Simulation summary

## CaAl2HfO6 (calcium aluminum hafnium oxide) [#44]
GGA-PBE results
conventional cell volume (20 atoms): 204.0 Å³